First-principles data

r²SCAN+SOC predicts that Pt5Al (Cmmm) has a unit cell volume (Z = 2) of 179.0 Å³ and a volume per atom of 14.91 Å³.

r²SCAN gives VCoSi (F-43m) a unit cell volume of 155.8 Å³ and a number of formula units Z of 4.

GGA-PBEsol gives Pb<sub>4</sub>SnS<sub>3</sub>Te<sub>2</sub> (Imm2) a volume of the conventional unit cell (Z = 2) of 568.6 Å³.

r²SCAN predicts that LaMn2P2 (I4/mmm) has a unit cell volume of 185.4 Å³ and a number of atoms in the cell of 10.

GGA-PBEsol predicts that CdCl2-type nickel iodide has a conventional cell volume (hexagonal axes) of 247.6 Å³ and a number of formula units Z of 3.

r²SCAN+D3(BJ) predicts that CaThI<sub>6</sub> (C2/m) has a unit cell volume of 714.6 Å³, a number of formula units Z of 2 and a volume per atom of 44.66 Å³.

ωB97X predicts that HfOTe (P4/nmm) has a unit cell volume (Z = 2) of 122.2 Å³.

PET-OMat-S (machine-learned potential) predicts that Ga<sub>2</sub>NP (R3m) has a unit cell volume (hexagonal axes) of 193.6 Å³, a number of atoms in the cell of 12 and a volume per atom of 16.13 Å³.

GGA-PBE gives Pb<sub>3</sub>Ge<sub>3</sub>STe<sub>5</sub> (Pmmm) a unit cell volume (12 atoms) of 366.9 Å³ and a volume per atom of 30.57 Å³.

r²SCAN gives Si<sub>5</sub>Ge<sub>3</sub>SnC (Cm) a volume of the unit cell of 397.1 Å³, a number of atoms in the cell of 20 and a volume per atom of 19.85 Å³.

r²SCAN predicts that TiV<sub>2</sub>N<sub>3</sub> (R-3m) has a cell volume (hexagonal axes, Z = 3) of 158.8 Å³ and a volume per atom of 8.820 Å³.

PET-OMat (a learned potential that was trained on PBE), at its own relaxed structure and not DFT's predicts that L12 TaRh<sub>3</sub> has a unit cell volume of 59.00 Å³ and a number of formula units Z of 1.

r²SCAN+rVV10 predicts that Ba6SnO2 (C2/m) has a unit cell volume (Z = 2) of 737.1 Å³ and a volume per atom of 40.95 Å³.

rev-vdW-DF2 predicts that CsNa<sub>2</sub>BN<sub>2</sub> (I4/mmm) has a unit cell volume of 199.5 Å³ and a number of formula units Z of 2.

PET-MAD-S 1.6+D3(BJ) (machine-learned potential) predicts that MgHgZn2TeSe3 (P1) has a volume of the unit cell of 209.5 Å³, a number of atoms in the cell of 8 and a volume per atom of 26.18 Å³.

HISS predicts that PtBiTe (Pmn2<sub>1</sub>) has a conventional cell volume of 154.6 Å³ and a number of formula units Z of 2.

r²SCAN+U gives Pd3V2O8 (R-3m) a conventional cell volume (hexagonal axes) of 520.6 Å³ and a number of atoms in the cell of 39.

MACE-MPA-0 (machine-learned potential) gives CoAu<sub>2</sub>AgIn (P3m1) a cell volume V (Z = 1) of 95.76 Å³.

GGA-PBEsol predicts that BaSrMgMoO<sub>6</sub> (F-43m) has a unit cell volume (Z = 4) of 505.3 Å³.

r²SCAN+U+rVV10 predicts that KNa<sub>3</sub>Ni<sub>8</sub>Co<sub>4</sub>O<sub>16</sub> (Cmmm) has a unit cell volume of 595.2 Å³ and a number of formula units Z of 2.

GGA-PBE gives rock-salt HfC (Fm-3m) a cell volume V of 99.84 Å³ and a number of formula units Z of 4.

GGA-PBE gives ZnSnSb2 (P-4m2) a cell volume V (Z = 1) of 130.7 Å³.

r²SCAN gives Ta<sub>3</sub>Al (Pm-3n) a unit-cell volume (8 atoms) of 139.0 Å³.

r²SCAN predicts that RbTa(PO<sub>4</sub>)<sub>2</sub> (C2/c) has a unit cell volume of 763.7 Å³ and a number of atoms in the cell of 48.